First-principles data

We ran r2SCAN+rVV10 on HgPb₃ intermetallic (#221) and found that its net magnetic moment μ is 0.00 μB/atom. When beryllium chromate (#9) is calculated with r2SCAN+U, the net magnetic moment μ is 0.00 μB/atom. We ran r2SCAN meta-GGA on BaSrNF (#160) and found that its net magnetic moment μ is 0.00 μB/atom. When uranyl selenate (#14) is calculated with HSE06+D3, the net magnetic moment μ is 0.00 μB/atom.